DFT results

Compound; Symmetry; Method; Result
Sr2Y2Si2O; I4/mmm; DFT-r2SCAN; "formation energy relative to the convex hull 0.0 meV per atom; cohesion energy 4.86 eV per atom; D(EF) 0.09 per eV per atom; unrenormalized Sommerfeld coefficient γ0 1.40 mJ/(mol K²); volumetric mass density 3.98 g/cm³"
Cu4 Ti3; I4/mmm; DFT-r2SCAN; "formation energy relative to the convex hull 0.0 meV per atom; cohesion energy 4.37 eV per atom; D(EF) 0.35 per eV per atom; unrenormalized Sommerfeld coefficient γ0 5.81 mJ/(mol K²); volumetric mass density 6.89 g/cm³"
Ca2Zn3GaGe4; P-4m2; DFT-r2SCAN; "formation energy relative to the convex hull 59 meV per atom; cohesion energy 3.03 eV per atom; D(EF) 0.15 per eV per atom; unrenormalized Sommerfeld coefficient γ0 3.6 mJ/(mol K²); volumetric mass density 5.39 g/cm³"
Cu1 Ni1 Pd14; Amm2; DFT-r2SCAN; "formation energy relative to the convex hull 26 meV per atom; cohesion energy 4.12 eV per atom; D(EF) 1.01 per eV per atom; unrenormalized Sommerfeld coefficient γ0 38.1 mJ/(mol K²); volumetric mass density 11.46 g/cm³"
Sc4SiC2S; P-6m2; DFT-r2SCAN; "formation energy relative to the convex hull 71 meV per atom; cohesion energy 5.94 eV per atom; D(EF) 0.09 per eV per atom; unrenormalized Sommerfeld coefficient γ0 1.60 mJ/(mol K²); volumetric mass density 3.43 g/cm³"
Cu2 La3 Ni4; C2/m; DFT-r2SCAN; "formation energy relative to the convex hull 8 meV per atom; cohesion energy 4.48 eV per atom; D(EF) 0.75 per eV per atom; unrenormalized Sommerfeld coefficient γ0 15.84 mJ/(mol K²); volumetric mass density 7.71 g/cm³"
CoGaGe; P4/nmm; DFT-r2SCAN; "formation energy relative to the convex hull 0.0 meV per atom; cohesion energy 3.95 eV per atom; D(EF) 0.30 per eV per atom; unrenormalized Sommerfeld coefficient γ0 2.10 mJ/(mol K²); volumetric mass density 7.85 g/cm³"
Ag1 Ir1 O6 Pt1; P-31c; DFT-r2SCAN; "formation energy relative to the convex hull 62 meV per atom; cohesion energy 4.15 eV per atom; D(EF) 0.34 per eV per atom; unrenormalized Sommerfeld coefficient γ0 7.11 mJ/(mol K²); volumetric mass density 9.03 g/cm³; E_form (SOC) -0.540 eV per atom"